First-principles data

K₂MgPuS₄ (potassium magnesium plutonium sulfide) (P2/m) by r²SCAN -> computed minimum direct energy gap 0.89 eV
Ca1 H2 O7 P2 (C2/c), Y dopant on a Ca site (Y_Ca), optimal growth conditions for forming the defect by r2SCAN with HSE06 band edges (remark: further charges may be stable) -> formation energy at the VBM for charge state +1 -2.78 eV, formation energy at the VBM for charge state -1 8.08 eV